First-principles data

MS-PBEl predicts that Ti2Hf3CN4 (P-6m2) has a unit-cell volume of 113.0 Å³ and a number of formula units Z of 1.
DFT (PBEsol) predicts that HfTaC$_2$ (R$\bar{3}$m, #166) has a unit cell volume (hexagonal axes) of 277.0 Å³ and a number of atoms in the cell of 24.
r2SCAN+rVV10 predicts that TlAuSe (Cmcm, #63) has a cell volume V (12 atoms) of 337.0 Å³.
r2SCAN+rVV10 gives Zr$_4$GeSi (I422, #97) a unit cell volume of 235.0 Å³ and a number of formula units Z of 2.
DFT (r2SCAN) predicts that BaPdAs$_2$ (Cmmm, #65) has a volume of the unit cell of 395.5 Å³ and a number of formula units Z of 4.
r2SCAN+rVV10 gives LaCuTe$_2$ (P2$_1$/c, #14) a unit cell volume of 443.8 Å³ and a number of formula units Z of 4.
DFT (r2SCAN) predicts that KY3In2Se6 (C2/m) has a volume of the conventional unit cell of 690.0 Å³ and a number of formula units Z of 2.
r2SCANh predicts that LiMgCd$_3$P$_3$ (Cm, #8) has a cell volume V of 339.8 Å³, a number of formula units Z of 2 and a volume per atom of 21.24 Å³.
DFT (PBEsol) gives CHfSiO$_6$ (P1, #1) a cell volume (9 atoms) of 106.6 Å³ and a volume per atom of 11.84 Å³.
DFT (LDA) predicts that In2S2Te (I41md) has a unit cell volume of 579.0 Å³, a number of atoms in the cell of 20 and a volume per atom of 28.95 Å³.
DFT (PBEsol) gives copper gallium selenide (I$\bar{4}$2m, #121) a conventional cell volume of 368.8 Å³, a number of formula units Z of 4 and a volume per atom of 23.05 Å³.
SevenNet-0 (machine-learned potential) predicts that cadmium germanium nitride (Pna2$_1$, #33) has a cell volume V of 217.2 Å³ and a number of formula units Z of 4.
DFT (PBE) gives Ta$_2$S$_5$ (Pbam, #55) a conventional cell volume of 383.7 Å³ and a number of formula units Z of 2.
PET-MAD-S 1.6 (machine-learned potential) predicts that Au$_4$N$_3$Br$_3$ (C2, #5) has a volume of the unit cell (20 atoms) of 408.9 Å³.
DFT (r2SCAN) predicts that SnAsTe$_3$ (P2$_1$/m, #11) has a unit-cell volume (Z = 2) of 323.8 Å³ and a volume per atom of 32.38 Å³.
r2SCAN+rVV10 predicts that C7H12O4 (P-1) has a unit cell volume of 363.9 Å³ and a number of atoms in the cell of 46.
DFT (r2SCAN) gives Ca4P2Te (I-42d) a cell volume V of 722.7 Å³ and a number of atoms in the cell of 28.
LAK gives Na2PbSiSe4 (I-42m) a volume of the conventional unit cell (16 atoms) of 498.6 Å³ and a volume per atom of 31.16 Å³.
DFT (PBEsol) predicts that ZrNbMn2 (Fm-3m) has a unit-cell volume (16 atoms) of 234.2 Å³.
DFT (r2SCAN) predicts that TiCuAl$_2$ (P4/mmm, #123) has a unit cell volume (Z = 1) of 57.76 Å³ and a volume per atom of 14.44 Å³.
PET-OMat-S (machine-learned potential) predicts that Rb3NbSe2Te2 (Fmm2) has a unit cell volume of 1346 Å³ and a number of atoms in the cell of 32.
SG4 gives delafossite AgAlO2 (R-3m) a volume of the conventional unit cell (hexagonal axes) of 131.2 Å³, a number of formula units Z of 3 and a volume per atom of 10.93 Å³.
DFT (r2SCAN) gives TiRhZn (P4mm, #99) a cell volume V (6 atoms) of 87.36 Å³.
DFT (PBEsol) gives Mn$_2$NiPd (P4/nmm, #129) (remark: not the ground state) a cell volume V of 100.4 Å³, a number of formula units Z of 2 and a volume per atom of 12.55 Å³.